Calculated properties

Within DFT-r2SCAN, Pd2Ge (I4/mmm) is found to have a resistivity times mean free path along worst axis of 16.0 ×10⁻¹⁶ Ω m².
monoclinic Cr2PtRh8 (C2/m, monoclinic) was studied in DFT-r2SCAN, where its resistivity times mean free path along worst axis equals 12.3 ×10⁻¹⁶ Ω m².
Within DFT-r2SCAN, Sr2PdAu3Ge4 (P-4m2) is found to have a resistivity times mean free path along worst axis of 29.0 ×10⁻¹⁶ Ω m².
hexagonal HfMgZn4 (P6/mmm, hexagonal) was studied in DFT-r2SCAN, where its resistivity times mean free path along worst axis equals 14.0 ×10⁻¹⁶ Ω m².